DFT results

## monoclinic Cs3BS2O (space group Pm)
MACE-MPA-0 (machine-learned potential) results
formation energy: -1.35 eV per atom

## melt-quenched amorphous Hf0.71Si0.29O0.938N0.708
r2SCAN+rVV10 results
remark: a learned potential made the glass
electronic dielectric constant: 4.96
static dielectric constant: 18.1

## rock-salt ScS (space group Fm-3m)
DFT (LDA) results
remark: without LO-TO splitting
highest zone-center phonon frequency: 341 cm⁻¹

## 2H-MoS2 (space group P63/mmc)
r2SCAN+rVV10 results
energy above hull: 0.0 meV/atom
cohesive energy: 5.04 eV/atom
density: 4.90 g/cm³
experiment: cohesive energy 5.18 eV per atom, density 5.06 g/cm³ (hexagonal, molybdenite, 288 K)